formula; symmetry; method; result
monoclinic CaCuMnSe3; P2_1/m, monoclinic; DFT-r2SCAN; "mean Bader effective charge Q_B of Ca 1.50 e; mean Bader effective charge Q_B of Cu 0.32 e; mean Bader effective charge Q_B of Mn 1.22 e; mean Bader effective charge Q_B of Se -1.01 e"
Ni13Rh2; P-1; DFT-r2SCAN; "mean Bader effective charge Q_B of Ni 0.05 e; mean Bader effective charge Q_B of Rh -0.30 e"
rhombohedral SbAs2P; R3m, rhombohedral; r2SCAN+rVV10; "mean Bader effective charge Q_B of Sb 0.59 e; mean Bader effective charge Q_B of As -0.02 e; mean Bader effective charge Q_B of P -0.55 e"
monoclinic Cu2As4S3Cl2; P2_1/m, monoclinic; r2SCAN+rVV10; "mean Bader effective charge Q_B of Cu 0.63 e; mean Bader effective charge Q_B of As 0.46 e; mean Bader effective charge Q_B of S -0.59 e; mean Bader effective charge Q_B of Cl -0.67 e"